Simulation summary

HSE06 predicts that Fr2AgBi (Cmcm) has a theoretical band gap of 1.0 eV.